Computed values

Formula	Symmetry	Theory	Result
intermetallic La4MgCo	C2/c	DFT-r2SCAN	Co quadrupolar coupling constant CQ (absolute value) 50.2 MHz; highest ν_NQR(Co) 10.7 MHz
potassium manganese rhodium sulfide K2MnRh2S6	C2/m	DFT-r2SCAN	Mn quadrupolar coupling constant CQ (absolute value) 15.1 MHz; highest ν_NQR(Mn) 4.49 MHz; zz component of the Rh electric-field-gradient tensor in its principal axis system 1.71 ×10²¹ V/m²; rhodium electric field gradient (EFG) asymmetry parameter 0.15
potassium calcium bismuth oxide K3Ca2BiO6	C2/m	DFT-r2SCAN	Bi quadrupolar coupling constant CQ (absolute value) 63.8 MHz; highest ν_NQR(Bi) 10.6 MHz
intermetallic VPdAu	C2/c	DFT-r2SCAN	Pd quadrupolar coupling constant CQ (absolute value) 52.2 MHz; highest ν_NQR(Pd) 14.3 MHz
SrMgSi2P4	I-4	DFT-r2SCAN	Mg quadrupolar coupling constant CQ (absolute value) 11.8 MHz; highest ν_NQR(Mg) 3.54 MHz; zz component of the P electric-field-gradient tensor in its principal axis system -6.99 ×10²¹ V/m²; phosphorus electric field gradient (EFG) asymmetry parameter 0.66
sodium aluminum molybdate	P-3m1	DFT-r2SCAN	Al quadrupolar coupling constant CQ (absolute value) 0.666 MHz; highest ν_NQR(Al) 0.200 MHz; zz component of the Mo electric-field-gradient tensor in its principal axis system 3.46 ×10²¹ V/m²; molybdenum electric field gradient (EFG) asymmetry parameter 0.00; Mo quadrupolar coupling constant CQ (absolute value) 1.84 MHz; highest ν_NQR(Mo) 0.553 MHz
lanthanum platinum gallium silicide La2Pt6GaSi	Pmmn	DFT-r2SCAN	Ga quadrupolar coupling constant CQ (absolute value) 26.4 MHz; highest ν_NQR(Ga) 13.2 MHz; zz component of the Si electric-field-gradient tensor in its principal axis system -1.88 ×10²¹ V/m²; silicon electric field gradient (EFG) asymmetry parameter 0.10
KSrF4	I41/amd	DFT-r2SCAN	Sr quadrupolar coupling constant CQ (absolute value) 36.6 MHz; highest ν_NQR(Sr) 6.09 MHz; zz component of the F electric-field-gradient tensor in its principal axis system 12.0 ×10²¹ V/m²; fluorine electric field gradient (EFG) asymmetry parameter 0.05
YFePdGe2	I-4m2	DFT-r2SCAN	Pd quadrupolar coupling constant CQ (absolute value) 21.3 MHz; highest ν_NQR(Pd) 6.24 MHz; zz component of the Ge electric-field-gradient tensor in its principal axis system 5.33 ×10²¹ V/m²; germanium electric field gradient (EFG) asymmetry parameter 0.67; Ge quadrupolar coupling constant CQ (absolute value) 25.3 MHz; highest ν_NQR(Ge) 4.05 MHz
lead lanthanum silver telluride PbLaAgTe3	P21/m	r2SCAN+rVV10	La quadrupolar coupling constant CQ (absolute value) 27.7 MHz; highest ν_NQR(La) 5.90 MHz
intermetallic CaLaZn4	Immm	DFT-r2SCAN	La quadrupolar coupling constant CQ (absolute value) 36.8 MHz; highest ν_NQR(La) 7.84 MHz; zz component of the Zn electric-field-gradient tensor in its principal axis system 8.13 ×10²¹ V/m²; zinc electric field gradient (EFG) asymmetry parameter 0.04; Zn quadrupolar coupling constant CQ (absolute value) 24.0 MHz; highest ν_NQR(Zn) 7.19 MHz
CuZn2Ga8	P4/mmm	DFT-r2SCAN	Zn quadrupolar coupling constant CQ (absolute value) 3.05 MHz; highest ν_NQR(Zn) 0.915 MHz
Ba2Mg2B2TeO10	Cmce	DFT-r2SCAN	Mg quadrupolar coupling constant CQ (absolute value) 3.99 MHz; highest ν_NQR(Mg) 1.11 MHz; zz component of the B electric-field-gradient tensor in its principal axis system 2.75 ×10²¹ V/m²; boron electric field gradient (EFG) asymmetry parameter 0.40; B quadrupolar coupling constant CQ (absolute value) 2.70 MHz; highest ν_NQR(B) 1.39 MHz
TiNbAlC	P-6m2	DFT-r2SCAN	Nb quadrupolar coupling constant CQ (absolute value) 36.2 MHz; highest ν_NQR(Nb) 6.04 MHz; zz component of the C electric-field-gradient tensor in its principal axis system 0.14 ×10²¹ V/m²; carbon electric field gradient (EFG) asymmetry parameter 0.00
silver manganese scandium bromide AgMnScBr6	P-31c	r2SCAN+U+rVV10	Br quadrupolar coupling constant CQ (absolute value) 127 MHz; highest ν_NQR(Br) 65.5 MHz
LaScMgGe2	I-4m2	DFT-r2SCAN	Sc quadrupolar coupling constant CQ (absolute value) 8.95 MHz; highest ν_NQR(Sc) 1.92 MHz; zz component of the Mg electric-field-gradient tensor in its principal axis system 0.45 ×10²¹ V/m²; magnesium electric field gradient (EFG) asymmetry parameter 0.00; Mg quadrupolar coupling constant CQ (absolute value) 2.15 MHz; highest ν_NQR(Mg) 0.646 MHz